Computed values

With r²SCAN, we obtain for AlAuPt₂ (P4/mmm, no. 123) a ⟨q_Bader⟩(Pt) of -1.12 e, a ⟨q_Bader⟩(Au) of -0.02 e and a ⟨q_Bader⟩(Al) of 2.27 e.
Calculations on n-type carriers in Ga₃Cs (I4̄m2, no. 119) with r²SCAN + spin-orbit coupling (remark: The undoped crystal's own electrons and holes change the coefficient by 10 μV/K or more up to 10¹⁹ per cm³ at 600 K and up to 10²⁰ at 900 K, and the second set's often at heavier doping and lower temperature too. Those values, of which some even have their sign reversed, hang on the gap, and on giving electrons and holes the same relaxation time. r2SCAN usually makes a gap too narrow. HSE06 gives these bands a gap of 0.43 eV) yield a thermopower at 900 K for a doping level of 1e+18 cm⁻³ of 24 μV/K, a thermopower at 900 K for a doping level of 1e+19 cm⁻³ of -26 μV/K, a thermopower at 900 K for a doping level of 1e+20 cm⁻³ of -192 μV/K and a thermopower at 900 K for a doping level of 1e+21 cm⁻³ of -99 μV/K.
With r²SCAN+U, we obtain for Li2Co(SO4)2 (P21/c) a Co quadrupolar coupling constant CQ (absolute value) of 88.7 MHz, a highest-frequency Co NQR line of 17.8 MHz, an electric field gradient (EFG) Vzz at sulfur nuclei of -0.75 ×10²¹ V/m², an asymmetry parameter η of the S EFG tensor of 0.55, a S quadrupolar coupling constant CQ (absolute value) of 1.26 MHz and a highest-frequency S NQR line of 0.662 MHz.
With r²SCAN+rVV10, we obtain for C₁₂H₁₃NOS (P2₁, no. 4) an E_above_hull of 144 meV atom⁻¹, a cohesive energy of the solid of 4.90 eV per atom and a density of 1.39 g cm⁻³.
With r²SCAN, we obtain for OsNaAsO₆ (C2, no. 5) a heat of formation of -1.33 eV per atom.
With r²SCAN, we obtain for VAg₅S₄Cl₂ (Amm2, no. 38) a hole mass along the b-axis of 0.29 m₀, a hole effective mass along [100] of 2.4 m₀ and a hole effective mass along the c axis of 2.9 m₀.
Calculations on a calcium monovacancy in Al₂Ca₄Si₂O₁₁ (C2, no. 5) (2a (0, 0, 0)) with r²SCAN with HSE06 band edges (remark: further charges may be stable) yield a transition level ε(-/2-) measured from the VBM of 1.80 eV and a transition level ε(-/2-) measured down from the CBM of 4.77 eV.
With r²SCAN, we obtain for Hf₄GeSe₅ (C2/m, no. 12) a spectral reflectance R(λ) at 450 nm of 37 %, a spectral reflectance R(λ) at 550 nm of 35 %, a spectral reflectance R(λ) at 633 nm of 37 % and a spectral reflectance R(λ) at 650 nm of 37 %.